First-principles data

hexagonal NaU2Hf4P7 in P-6m2 by PBEsol => ΔE(f → empty bands) in the Hubbard-I limit 3.4 eV
Sm3SbO3 in C2/m by PBEsol => ΔE(f → empty bands) in the Hubbard-I limit 6.4 eV